(100) LaPd₄Ag surface (space group Cmmm) / r2SCAN / vacuum work function: 4.20 eV
PdGe (space group P6₃/mmc) / r2SCAN / ε_2^inter(3 eV): 8.2 / ε_2^inter(5 eV): 8.9